crystal	space group	case	method	remark	result
Ga2Se2Te	R-3m	-	rVV10	-	lowest Γ-point phonon frequency excluding acoustic modes (imaginary reported as negative) -45.22 cm⁻¹
Ge₈PbSi₃	P3m1	-	r2SCAN	-	lowest Γ-point phonon frequency excluding acoustic modes (imaginary reported as negative) 33.70 cm⁻¹
NiAs-type titanium monosulfide	-	-	PBEsol	-	lowest Γ-point phonon frequency excluding acoustic modes (imaginary reported as negative) 255.5 cm⁻¹
calcium palladium copper phosphide Ca₂PdCuP₂	P6̄m2	-	PBEsol	-	lowest Γ-point phonon frequency excluding acoustic modes (imaginary reported as negative) 86.47 cm⁻¹
ZrV4W	F-43m	at 9 GPa	HISS	-	lowest Γ-point phonon frequency excluding acoustic modes (imaginary reported as negative) 174.1 cm⁻¹
LiRh2Si	Fm-3m	-	AM05	-	lowest Γ-point phonon frequency excluding acoustic modes (imaginary reported as negative) 231.2 cm⁻¹
Ga5As4Sb	I-4	-	PET-OMat-S (machine-learned potential)	-	lowest Γ-point phonon frequency excluding acoustic modes (imaginary reported as negative) 78.29 cm⁻¹; lattice thermal conductivity at 300 K, averaged over x, y and z 18.12 W m⁻¹ K⁻¹; κ_L perpendicular to c at 300 K 18.10 W m⁻¹ K⁻¹; κ_L along the c axis at 300 K 18.16 W m⁻¹ K⁻¹; lattice thermal conductivity (κ_xx + κ_yy + κ_zz)/3 at 300 K with one isotope per element 18.40 W m⁻¹ K⁻¹
LaAg₂Al₂ intermetallic	I4/mmm	at a pressure of 6 GPa	PET-OMAD-S (machine-learned potential)	doubtful: it relaxed to a cell whose proportions differ from the given one's by over 8%	lowest Γ-point phonon frequency excluding acoustic modes (imaginary reported as negative) 104.0 cm⁻¹
HfTi₄Mn intermetallic	C2/m	-	HSE06	-	lowest Γ-point phonon frequency excluding acoustic modes (imaginary reported as negative) 119.8 cm⁻¹
rubidium silver fluoride RbAgF₆	R3̄m	at a pressure of 1.5 GPa	r2SCAN	-	lowest Γ-point phonon frequency excluding acoustic modes (imaginary reported as negative) -59.36 cm⁻¹; mean high-frequency relative permittivity 2.758; mean long-wavelength refractive index 1.661
scandium indium lead chloride ScInPbCl₆	P312	-	r2SCAN	-	lowest Γ-point phonon frequency excluding acoustic modes (imaginary reported as negative) -29.67 cm⁻¹
In₂PdNi intermetallic	P4/mmm	+4.5% [001]/[100] shear strain	HSE06	-	lowest Γ-point phonon frequency excluding acoustic modes (imaginary reported as negative) 56.02 cm⁻¹
Ta3Nb2Rh	P4/mmm	-	SevenNet-l3i5 (machine-learned potential)	-	lowest Γ-point phonon frequency excluding acoustic modes (imaginary reported as negative) 65.84 cm⁻¹
3R-CuO₂Sc	-	uniaxial strain ε = -1.2% along [0001]	PBEsol	-	lowest Γ-point phonon frequency excluding acoustic modes (imaginary reported as negative) 130.0 cm⁻¹; lattice thermal conductivity at 300 K, averaged over x, y and z 13.90 W m⁻¹ K⁻¹; κ_L perpendicular to c at 300 K 14.19 W m⁻¹ K⁻¹; κ_L along the c axis at 300 K 13.31 W m⁻¹ K⁻¹; lattice thermal conductivity (κ_xx + κ_yy + κ_zz)/3 at 300 K with one isotope per element 14.05 W m⁻¹ K⁻¹
AsBaO₃	R3m	-	PBEsol	-	lowest Γ-point phonon frequency excluding acoustic modes (imaginary reported as negative) 22.87 cm⁻¹; mean high-frequency relative permittivity 3.953; mean long-wavelength refractive index 1.988
AlB₂GaN₄	Pm	-	PET-OMat-S (machine-learned potential)	-	lowest Γ-point phonon frequency excluding acoustic modes (imaginary reported as negative) 196.4 cm⁻¹
Fe₂Co₂Al intermetallic	R3̄m	-	r2SCAN	-	lowest Γ-point phonon frequency excluding acoustic modes (imaginary reported as negative) 214.1 cm⁻¹
bismuth oxysulfide	P3̄m1	under biaxial strain of +2% in the (0001) plane, other dimensions fixed	SOGGA11	-	lowest Γ-point phonon frequency excluding acoustic modes (imaginary reported as negative) 60.32 cm⁻¹
CdCl₂H₂MgO₂	P3m1	-	PBEsol	-	lowest Γ-point phonon frequency excluding acoustic modes (imaginary reported as negative) 31.32 cm⁻¹
MnSn intermetallic	P6/mmm	-	PET-OMat-S (machine-learned potential)	-	lowest Γ-point phonon frequency excluding acoustic modes (imaginary reported as negative) 113.8 cm⁻¹
In2BiSbSe4	P2/m	-1.6% biaxial strain in the (001) plane	PET-OMAD-S (machine-learned potential)	-	lowest Γ-point phonon frequency excluding acoustic modes (imaginary reported as negative) 42.37 cm⁻¹
Ru5Cu2Ni	R-3m	-	MACE-MPA-0 (machine-learned potential)	-	lowest Γ-point phonon frequency excluding acoustic modes (imaginary reported as negative) 54.84 cm⁻¹
SeSn₃SrTe₃	Amm2	-	PBEsol	-	lowest Γ-point phonon frequency excluding acoustic modes (imaginary reported as negative) -53.30 cm⁻¹
strontium tantalum vanadium oxide Sr₃TaVO₈	R3m	keeping the Sr₃VAsO₈ lattice	PBEsol	-	lowest Γ-point phonon frequency excluding acoustic modes (imaginary reported as negative) -146.4 cm⁻¹; mean high-frequency relative permittivity 3.900; mean long-wavelength refractive index 1.975; Δn (n_e − n_o) 0.025
lutetium yttrium tantalum oxide LuYTa₂O₈	P2	keeping the LaYTa₂O₈ lattice	r2SCAN	-	lowest Γ-point phonon frequency excluding acoustic modes (imaginary reported as negative) 65.11 cm⁻¹; mean high-frequency relative permittivity 4.279; mean long-wavelength refractive index 2.069
LaCoPb intermetallic	P4/nmm	-	MACE-MPA-0 (machine-learned potential)	-	lowest Γ-point phonon frequency excluding acoustic modes (imaginary reported as negative) 42.19 cm⁻¹
lanthanum copper indium oxide LaCu₂InO₄	P3̄m1	-3% isotropic strain within the (0001) plane	SevenNet-0 (machine-learned potential)	-	lowest Γ-point phonon frequency excluding acoustic modes (imaginary reported as negative) 27.60 cm⁻¹
Al₂NP	Pmc2₁	-	PET-MAD-S 1.6+D3(BJ) (machine-learned potential)	-	lowest Γ-point phonon frequency excluding acoustic modes (imaginary reported as negative) 151.9 cm⁻¹
PoCl	C2/m	+2.25% biaxial strain in the (001) plane, other dimensions held	LDA	doubtful: it relaxed to a cell whose proportions differ from the given one's by over 8%	lowest Γ-point phonon frequency excluding acoustic modes (imaginary reported as negative) 34.38 cm⁻¹
CdHgSTe	R3m	-2.4% isotropic strain within the (101̄0) plane	MACE-MPA-0 (machine-learned potential)	-	lowest Γ-point phonon frequency excluding acoustic modes (imaginary reported as negative) 18.25 cm⁻¹
anatase HfO2	I41/amd	-	r2SCAN	-	lowest Γ-point phonon frequency excluding acoustic modes (imaginary reported as negative) 116.8 cm⁻¹
potassium sodium cadmium sulfide KNaCdS₂	P2/c	-	PBEsol	-	lowest Γ-point phonon frequency excluding acoustic modes (imaginary reported as negative) -81.38 cm⁻¹; mean high-frequency relative permittivity 3.556; mean long-wavelength refractive index 1.886